## rutile TaO2 [P42/mnm, tetragonal], -3.6% equibiaxial strain in (110)
r²SCAN results
strain normal to the (110) plane: 1.239 %

## MnIr2Al3 [P4/mmm], -1.2% biaxial strain in the (110) plane
GGA-PBEsol results
strain normal to the (110) plane: 0.852 %